First-principles data

According to r²SCAN+rVV10, monoclinic Ba₆Se₃SCl₂ in C2/m has a wavelength (dip in reflectance) of 670 nm and a reflectance (dip in reflectance) of 1 %.
At the HISS level, a cubic GaCoRhFe(110) slab in F4̄3m (thickness t = 4.1 Å) (remark: doubtful: the cells may be in different spin or electronic states, so their differences needn't come from the stated change) shows a work function of 4.47 eV.
According to r2SCAN, tetragonal Sn₃Ni₁₂V in P4/mmm has a plasma frequency of 1.98 eV, a rms Fermi velocity of 2.65 ×10⁵ m/s, a resistivity times mean free path of 34.6 ×10⁻¹⁶ Ω m², a lowest plasma frequency of 1.40 eV, a highest plasma frequency of 2.21 eV and a resistivity times mean free path along best axis of 27.5 ×10⁻¹⁶ Ω m².
According to r2SCAN, Fe3Ru3Ag in Pmm2 (remark: the magnetic order is undecided) has a largest atomic moment of 2.97 μB, a magnetisation of 1.01 T, a size of the spin polarisation at Fermi level of 22 % and a lead of parallel spins over the best other order of 0.0 meV per magnetic atom.
At the r²SCAN+rVV10 level, the Cr(110)–B-terminated aluminium diboride-structured ZrB₂(0001) interface shows a work of separation of 5.70 J/m², a work of adhesion (at most twice the metal's surface energy) of 5.70 J/m² and a spacing of 1.80 Å.
According to r2SCAN, tetragonal AuPd₃La₂Sb₄ in P4̄m2 has a field gradient Vzz (La) of -0.97 ×10²¹ V/m², a field gradient's asymmetry (La) of 0.49, a quadrupole coupling size (La) of 4.85 MHz and a highest NQR line (La) of 1.01 MHz.
According to HSE06+SOC, the InGaAs (In fraction 0.5625)/In₀.₁₂₅Al₀.₈₇₅As₀.₆₂₅Sb₀.₃₇₅ heterojunction on a (001) In₀.₆₂₅Ga₀.₃₇₅As substrate has an electron barrier from the first layer into the second of 0.958 eV, a hole barrier from the first layer into the second of 0.0565 eV, a calculated first layer's gap of 0.549 eV and a calculated second layer's gap of 1.56 eV.
According to r²SCAN+rVV10, hexagonal Hf₅Ge₃(101̄0) on orthorhombic Bi₂GeO₅(110) (remark: this method failed a lab check: work of separation) has a work of separation of 3.47 J/m².
According to r2SCAN, tetragonal RhNiSc₆ in I4/mmm has an interband ε2 (0.5 eV) of 56, an interband ε2 (0.75 eV) of 40, an interband ε2 (1 eV) of 33, an interband ε2 (1.25 eV) of 22, an interband ε2 (1.5 eV) of 16 and an interband ε2 (2 eV) of 11.
According to r2SCAN, LiGaH3 in P21/c has an electrons per atom (filled shells, Ga 4s) of 1.0, a band centre from the valence band top (filled shells, Ga 4s) of -6.65 eV, an electrons per atom (filled shells, Ga 4p) of 2.2, a band centre from the valence band top (filled shells, Ga 4p) of -2.10 eV, an electrons per atom (filled shells, H 1s) of 1.2 and a band centre from the valence band top (filled shells, H 1s) of -3.10 eV.
According to r2SCAN, tetragonal sodium tetrahydroaluminate has a distance to the next valence band of 0.00 eV.
At the r2SCAN level, orthorhombic Ni₁₃Gd₄C₄ in Cmmm shows a states at the Fermi level per eV per atom of its element (Gd 5d) of 0.21, a states at the Fermi level per eV per atom of its element (Gd 4f) of 0.014, a states at the Fermi level per eV per atom of its element (Ni 3d) of 0.43 and a states at the Fermi level per eV per atom of its element (C 2p) of 0.20.
According to HSE06, hexagonal Rh₅W in P6̄2m (remark: doubtful: it includes the strain energy of another functional's geometry) has an energy of formation of -0.22 eV per atom.
According to r2SCAN, monoclinic AgPt₈Rh₂ in C2/m has a states at the Fermi level per eV per atom of its element (Rh 4d) of 1.79, a states at the Fermi level per eV per atom of its element (Pt 5d) of 1.17 and a states at the Fermi level per eV per atom of its element (Ag 4d) of 0.19.
At the r2SCAN level, orthorhombic Zn₃Cd₂MgS₆ in Pmm2 shows a volume of 21.9 Å³ per atom.
At the r2SCAN level, tetragonal Pd₂IrSc₃ in P4/mmm shows a unscreened plasma energy of free electrons of 5.55 eV, a least unscreened plasma energy over polarisations of 5.10 eV, a lowest plasmon of 11.19 eV, a plasmonic quality −ε1/ε2 at 633 nm of 0.41, a sunlight absorbed by an opaque piece of 40 % and a daylight through a 10 nm film of 46 %.